First-principles data

Task: estimate the DFT-r2SCAN result for Ga2Pd8Fe (space group C2/m).
Answer: energy above hull 48 meV/atom, cohesive energy 4.30 eV/atom, states at Fermi level 0.46 per eV per atom, unenhanced Sommerfeld coefficient 12.0 mJ/(mol K²) and density 10.8 g/cm³

Task: estimate the DFT-r2SCAN result for BaPd4In2Sn (space group R-3m).
Answer: energy above hull 117 meV/atom, cohesive energy 3.88 eV/atom, states at Fermi level 0.50 per eV per atom, unenhanced Sommerfeld coefficient 9.52 mJ/(mol K²), density 8.58 g/cm³ and formation energy with spin-orbit coupling -0.562 eV/atom

Task: estimate the DFT-r2SCAN result for Al6Ga12Cu (space group R-3).
Answer: energy above hull 145 meV/atom, cohesive energy 3.02 eV/atom, states at Fermi level 0.39 per eV per atom, unenhanced Sommerfeld coefficient 17.3 mJ/(mol K²) and density 5.13 g/cm³

Q: What does DFT-r2SCAN give for In6Ni5La7Ge3 (space group P-6)?
A: The energy above hull is 0.0 meV/atom, the cohesive energy is 4.34 eV/atom, the states at Fermi level is 0.53 per eV per atom, the unenhanced Sommerfeld coefficient is 26.2 mJ/(mol K²) and the density is 7.40 g/cm³.

Q: What does DFT-r2SCAN give for Sr2InN2 (space group Cmce)?
A: The energy above hull is 88 meV/atom, the cohesive energy is 3.69 eV/atom, the states at Fermi level is 0.38 per eV per atom, the unenhanced Sommerfeld coefficient is 4.50 mJ/(mol K²) and the density is 5.18 g/cm³.

Task: estimate the DFT-r2SCAN result for Fe2CeGe2 (space group I4/mmm).
Answer: energy above hull 2 meV/atom, cohesive energy 4.66 eV/atom, states at Fermi level 0.39 per eV per atom, unenhanced Sommerfeld coefficient 4.65 mJ/(mol K²) and density 7.49 g/cm³
When Fe2CeGe2 (I4/mmm) is measured, the Sommerfeld coefficient is 210 mJ/(mol K²) (ThCr2Si2 type, approximate value, heavy fermion).

Q: What does DFT-r2SCAN give for ZrTi2ZnN (space group P4/mmm)?
A: The energy above hull is 57 meV/atom, the cohesive energy is 5.21 eV/atom, the states at Fermi level is 0.47 per eV per atom, the unenhanced Sommerfeld coefficient is 5.55 mJ/(mol K²) and the density is 5.91 g/cm³.

Task: estimate the DFT-r2SCAN result for InPd3 (space group Pmmn).
Answer: energy above hull 14 meV/atom, cohesive energy 4.16 eV/atom, states at Fermi level 0.33 per eV per atom, unenhanced Sommerfeld coefficient 3.16 mJ/(mol K²) and density 11.27 g/cm³

Task: estimate the DFT-r2SCAN result for Ga3CoY (space group Pm-3m).
Answer: energy above hull 70 meV/atom, cohesive energy 3.94 eV/atom, states at Fermi level 0.34 per eV per atom, unenhanced Sommerfeld coefficient 3.95 mJ/(mol K²) and density 7.13 g/cm³

Task: estimate the r²SCAN+rVV10 result for Bi3Pt3Sr (space group P63/m).
Answer: energy above hull 68 meV/atom, cohesive energy 4.47 eV/atom, states at Fermi level 0.71 per eV per atom, unenhanced Sommerfeld coefficient 11.76 mJ/(mol K²), density 12.19 g/cm³ and formation energy with spin-orbit coupling -0.390 eV/atom

Q: What does DFT-r2SCAN give for CoMoHf2 (space group P4/mmm)?
A: The energy above hull is 89 meV/atom, the cohesive energy is 5.96 eV/atom, the states at Fermi level is 0.76 per eV per atom, the unenhanced Sommerfeld coefficient is 7.12 mJ/(mol K²), the density is 12.47 g/cm³ and the formation energy with spin-orbit coupling is -0.192 eV/atom.

Q: What does DFT-r2SCAN give for Ti4PtBi2 (space group I4/mcm)?
A: The energy above hull is 7 meV/atom, the cohesive energy is 4.62 eV/atom, the states at Fermi level is 0.54 per eV per atom, the unenhanced Sommerfeld coefficient is 8.96 mJ/(mol K²), the density is 9.25 g/cm³ and the formation energy with spin-orbit coupling is -0.456 eV/atom.

Q: What does DFT-r2SCAN give for VCr2Ir3 (space group Cmmm)?
A: The energy above hull is 1 meV/atom, the cohesive energy is 5.87 eV/atom, the states at Fermi level is 0.62 per eV per atom, the unenhanced Sommerfeld coefficient is 8.70 mJ/(mol K²), the density is 14.9 g/cm³ and the formation energy with spin-orbit coupling is -0.368 eV/atom.

Q: What does DFT-r2SCAN give for AlCuPdBa (space group R3m)?
A: The energy above hull is 8 meV/atom, the cohesive energy is 3.90 eV/atom, the states at Fermi level is 0.63 per eV per atom, the unenhanced Sommerfeld coefficient is 5.92 mJ/(mol K²) and the density is 5.87 g/cm³.

Q: What does DFT-r2SCAN give for Ni6FeGe (space group P4/mmm)?
A: The energy above hull is 16 meV/atom, the cohesive energy is 4.73 eV/atom, the states at Fermi level is 0.59 per eV per atom, the unenhanced Sommerfeld coefficient is 11.20 mJ/(mol K²) and the density is 9.09 g/cm³.

Q: What does DFT-r2SCAN give for Sn4AuPd (space group P4/mmm)?
A: The energy above hull is 34 meV/atom, the cohesive energy is 3.61 eV/atom, the states at Fermi level is 0.39 per eV per atom, the unenhanced Sommerfeld coefficient is 5.52 mJ/(mol K²), the density is 8.94 g/cm³ and the formation energy with spin-orbit coupling is -0.186 eV/atom.

Task: estimate the DFT-r2SCAN result for ScBa2O4 (space group I4/mmm).
Answer: energy above hull 57 meV/atom, cohesive energy 5.78 eV/atom, states at Fermi level 0.62 per eV per atom, unenhanced Sommerfeld coefficient 10.29 mJ/(mol K²) and density 5.48 g/cm³

Task: estimate the DFT-r2SCAN result for Al2GaFe3 (space group Pmmm).
Answer: energy above hull 42 meV/atom, cohesive energy 4.17 eV/atom, states at Fermi level 0.22 per eV per atom, unenhanced Sommerfeld coefficient 3.06 mJ/(mol K²) and density 6.38 g/cm³

Task: estimate the DFT-r2SCAN result for C15 Al2Ca.
Answer: energy above hull 0.0 meV/atom, cohesive energy 3.45 eV/atom, states at Fermi level 0.41 per eV per atom, unenhanced Sommerfeld coefficient 2.88 mJ/(mol K²) and density 2.46 g/cm³
When Al2Ca (Fd-3m) is measured, the density is 2.405 g/cm³ (X-ray density).

Task: estimate the DFT-r2SCAN result for Cu2SnS3 (dicopper tin trisulfide) (space group Cmc21).
Answer: energy above hull 30 meV/atom, cohesive energy 3.73 eV/atom, states at Fermi level 0.003 per eV per atom, unenhanced Sommerfeld coefficient 0.048 mJ/(mol K²), density 4.73 g/cm³ and formation energy with spin-orbit coupling -0.409 eV/atom
In experiments on Cu2SnS3 (cubic, F-43m), the density is 4.68 g/cm³ (directly measured). In experiments on Cu2SnS3 (phase not stated), the formation enthalpy is -263.79 kJ/mol (298 K, from measured reaction enthalpy plus reference data).

Task: estimate the DFT-r2SCAN result for SnAu2AgBa (space group I-4m2).
Answer: energy above hull 42 meV/atom, cohesive energy 3.53 eV/atom, states at Fermi level 0.42 per eV per atom, unenhanced Sommerfeld coefficient 4.90 mJ/(mol K²), density 9.96 g/cm³ and formation energy with spin-orbit coupling -0.526 eV/atom

Task: estimate the DFT-r2SCAN result for RhMgSi3 (space group Imm2).
Answer: energy above hull 120 meV/atom, cohesive energy 4.56 eV/atom, states at Fermi level 0.23 per eV per atom, unenhanced Sommerfeld coefficient 2.70 mJ/(mol K²) and density 4.47 g/cm³

Q: What does DFT-r2SCAN give for ZnPtNi14 (space group Amm2)?
A: The energy above hull is 52 meV/atom, the cohesive energy is 4.54 eV/atom, the states at Fermi level is 1.06 per eV per atom, the unenhanced Sommerfeld coefficient is 40.0 mJ/(mol K²), the density is 10.17 g/cm³ and the formation energy with spin-orbit coupling is -0.026 eV/atom.

Q: What does DFT-r2SCAN give for Sr3Ni4Sb4 (space group I-43m)?
A: The energy above hull is 98 meV/atom, the cohesive energy is 3.70 eV/atom, the states at Fermi level is 0.58 per eV per atom, the unenhanced Sommerfeld coefficient is 15.1 mJ/(mol K²), the density is 6.55 g/cm³ and the formation energy with spin-orbit coupling is -0.589 eV/atom.